Simulation summary

| Compound | Symmetry | Method | Result |
|---|---|---|---|
| tetragonal ordered Mg0.5Zn0.5Se | No. 122 | r²SCAN | unit cell volume (16 atoms) 391.0 Å³ |
| orthorhombic mercury zinc telluride HgZn2Te3 | No. 44 | PET-OMAD-S+D3(BJ) (machine-learned potential) | unit cell volume (Z = 2) 346.7 Å³ |
| orthorhombic Ti-Ga-Al compound Ti2Ga2Al | No. 36 | r²SCAN | unit cell volume 316.2 Å³; number of formula units Z 4; volume per atom 15.81 Å³ |
| tetragonal strontium calcium niobium oxide SrCa5Nb2O8 | No. 139 | r²SCAN | unit cell volume (32 atoms) 419.0 Å³ |